Computed values

Sc2Mg2Ag2AuIn in P-4m2 by r2SCAN meta-GGA -> Drude plasma frequency 4.52 eV, vF,rms 5.66 ×10⁵ m/s, ρ0λ product 14.8 ×10⁻¹⁶ Ω m², ħω_p,min 4.22 eV, maximum plasma frequency 4.66 eV, resistivity scaling figure of merit ρλ for the best axis 13.9 ×10⁻¹⁶ Ω m²